First-principles data

| crystal | space group | method | calculated onset above band gap [eV] | onset of direct absorption at 10 per μm [eV] | direct absorption at 589 nm [per μm] | efficiency of an ideal solar cell 0.5 μm thick by direct absorption [%] |
|---|---|---|---|---|---|---|
| tetragonal Sr2PtTiO6 | No. 87 | r2SCAN shifted to the HSE06 gap | 0.33 | 3.86 | 0.00 | 5.2 |